Computed values

PBEsol predicts that RbSnGaF6 (P1) (remark: without LO-TO splitting) has a highest Γ-point phonon frequency of 530 cm-1.
r2SCAN+rVV10 predicts that F-43m LiZnP(110) on Fm-3m ThO2(110) has a separation work of 1.59 J/m², a shortest nearest-neighbour distance across the interface of 1.93 Å and an interfacial dipole of 2.08 eV.
HSE06 gives AgPuBr6 (C2/m) a theoretical bandgap energy of 0.9 eV.
r2SCAN gives Y3AgIn3Ge2 (P-62m) a real part of the dielectric function at 633 nm of 4.8 and an imaginary part of the dielectric function at 633 nm of 23.
r2SCAN predicts that Ca3Au3Sn (C2/m) has a ρλ figure of merit along the worst transport axis of 55.4 ×10⁻¹⁶ Ω m².
r2SCAN+U predicts that CsSn2VF8 (P-1) has a ΔE_hull of 55 meV per atom, a volumetric mass density of 4.40 g/cc and a formation energy per atom including spin-orbit coupling of -2.763 eV atom⁻¹.
r2SCAN+rVV10 gives amorphous Se0.38Te0.35Sb0.27 (remark: a learned potential made the glass) a specific mass of 5.46 g/cc.
r2SCAN+rVV10 gives Cs2LiNp3S8 (P1) an average Bader volume of Cs of 39.0 Å^3, an average Bader volume of Li of 4.1 Å^3, an average Bader volume of Np of 18.8 Å^3 and an average Bader volume of S of 33.4 Å^3.
HSE06 gives ScAg3As2O8 (C2/m) (biaxially strained by +0.8% in the (100) plane) a maximum distance from Sc to its first-shell neighbors of 2.136 Å and an out-of-plane strain ε_⊥ for the (100) orientation of -0.705 %.
r2SCAN predicts that an electron trapped by its own lattice distortion in Cu2Al2TeS3 (C2) (remark: no self-trapped carrier was found) has a trapping energy of 0.00 eV.
r2SCAN+U+rVV10 predicts that LiSnVO4 (Imma) has a K_0 of 122 GPa.
r2SCAN predicts that a (3 1 0)-oriented surface of orthorhombic Bi2SiO5 (Cmc21) has a surface ionisation energy of 6.1 eV.